Calculated properties

* Mg6Cu16Si7-type Zr6Ni16Ge7: DFT-r2SCAN average Bader charge of Zr 1.51 e, average Bader charge of Ni -0.46 e, average Bader charge of Ge -0.25 e
* zircon-type LuVO4 (I41/amd), Cl on O's site: r²SCAN with HSE06 band edges (remark: further charges may be stable) ZPL for capture of a valence-band hole (initial charge state 0) 3.29 eV, lattice relaxation energy for hole capture by the 0 charge state 0.93 eV, mean phonon energy ħω for hole capture at q = 0 75 meV, lower bound on the HR factor for hole capture at charge 0 12.3, classical hole capture barrier (q = 0) 1.51 eV, peak emission energy Eem for hole capture at charge 0 (if radiative) 2.36 eV
* skutterudite IrAs3: DFT-r2SCAN bulk-to-shear modulus ratio 1.48, longitudinal speed of sound 5.52 km/s, transverse speed of sound 3.29 km/s, mean acoustic wave velocity 3.64 km/s, Debye temperature θD 405 K, glass limit of κ_lat 0.94 W m-1 K-1
* V3Rh on SiGe(110): r²SCAN with HSE06 band edges (remark: this method failed its lab check) ΦBn 0.76 eV, ΦBp 0.28 eV
* GaCr3TiSe8 (R3m, #160), at T = 300 K: DFT-r2SCAN κL along a in a single 100 nm grain 3.8 W m-1 K-1, κL along b in a single 100 nm grain 3.8 W m-1 K-1, single-grain lattice thermal conductivity κl (c axis, 100 nm grain) 3.4 W m-1 K-1
* Rb2CeErSe4 (P2/m, #10): DFT-HSE06 (remark: 4f levels left out) calculated direct gap Eg^dir 2.85 eV
* ZrTiPd2Sn2 (Pm): r²SCAN shifted to the HSE06 gap 589 nm refractive index for polarization 12° off the c-axis 4.93, index of refraction for b-polarized light (589 nm) 5.10, refractive index at 589 nm in a direction 31° from the a axis 4.99
* BAl3P3Sb (Amm2, #38): SOGGA harmonic mean of the directional hole effective masses 0.287 m₀, GH 48.77 GPa, VRH-averaged elastic modulus E 123.6 GPa, Poisson's ratio from the Hill-averaged bulk and shear moduli 0.268, Vickers hardness (empirical model) 7.364 GPa
* Al2SbP (I-42d, #122): HSE06+D3 calculated direct gap Eg^dir 1.74 eV, crystal density 3.64 g/cm^3, E_compound − E_competing phases 32 meV per atom
* In2Sn7 (P-31m, #162), (0001) plane strained biaxially by -0.5%: DFT-r2SCAN lattice parameter a 5.762 angstrom, cell parameter along the c axis 8.476 angstrom, crystal density 7.227 g/cm^3, mean nearest-neighbour (NN) spacing 3.318 angstrom, min. In–1NN distance 3.327 angstrom, longest center-to-vertex distance in the In coordination polyhedron 3.452 angstrom
* AuAg5 (P4/mmm, #123): DFT-HSE06 (remark: doubtful: it includes the strain energy of another functional's geometry) E_f -0.02 eV atom⁻¹
* HgCrPuO6 (P21/c): DFT-r2SCAN E_above_hull 149 meV per atom, E_coh 4.62 eV atom⁻¹, crystal density 7.74 g/cm^3, formation energy E_f calculated with spin–orbit coupling (SOC) -1.953 eV atom⁻¹
* YCuSnS3 (P21/m, #11): DFT-PBEsol (remark: without LO-TO splitting) top zone-centre optical mode 302 1/cm
* CsCuBr2Cl (I4/mmm, #139): r²SCAN+rVV10 in-plane (ab) hole effective mass 0.22 m₀, hole mass parallel to the c-axis 2.1 m₀
* Rh2SeSCl2 (Cm): DFT-HSE06 calculated direct gap Eg^dir 2.00 eV, calculated Eg (with SOC) 1.98 eV
* Zn11Tl (I41/amd, #141): DFT-r2SCAN crystal density 7.93 g/cm^3, E_coh 1.48 eV atom⁻¹, total DOS at the Fermi energy 0.247 per eV per atom
* Pb2V3O8 (C2/m, #12), at the lattice parameters of Pb2Ti3O8: DFT-r2SCAN magnetization M 0.23 μ_B/atom
* MgHg2S3 (Cmc21, #36), S_Hg center: r²SCAN+rVV10 with HSE06 band edges (remark: further charges may be stable) (2+/+) thermodynamic transition level above the valence band edge 0.63 eV, (2+/+) thermodynamic transition level below the conduction band edge 1.12 eV, (+/0) thermodynamic transition level above the valence band edge 0.69 eV, (+/0) thermodynamic transition level below the conduction band edge 1.07 eV, (0/2−) thermodynamic transition level above the valence band edge 1.27 eV, (0/2−) thermodynamic transition level below the conduction band edge 0.49 eV
* Li5InO4 (P2/m, #10): DFT-PBEsol E_f -1.83 eV atom⁻¹
* PdAu2Sn4 (R-3m, #166), +3% [0001] uniaxial strain: DFT-r2SCAN strain averaged over the two transverse directions -1.027 %
* Y5Ga3N8 (C222, #21), at the lattice parameters of Sc5Ga3N8: DFT-PBEsol (remark: doubtful) harmonic mean of the directional hole effective masses 0.385 m₀
* TiNb2 (C2/m, #12): DFT-r2SCAN V/N 17.7 Å³ per atom
* CaNiGa3 (I4mm): DFT-r2SCAN closest Ni–Ga contact distance 2.33 angstrom, closest Ca–Ga contact distance 3.11 angstrom
* Pd2RhTe4 (C2/m, #12): DFT-r2SCAN Te 5p orbital occupancy per atom 4.1, occupied Te 5p band center relative to the Fermi level -3.81 eV